First-principles data

At the r2SCAN+rVV10 level, B2O4Zn (space group Pc) (remark: no self-trapped carrier was found) shows an energy gain on self-trapping of an excess electron of 0.00 eV.